Simulation summary

With DFT (r2SCAN), we obtain for Sc2MnNi9 (space group P4/mmm) an E_hull of 42 meV atom⁻¹, an energy of cohesion of 4.72 eV per atom, a DOS at the Fermi level of 0.58 per eV per atom, a Sommerfeld parameter γ from the bare DOS at EF of 16.3 mJ/(mol K²) and a theoretical density of 7.76 g/cc.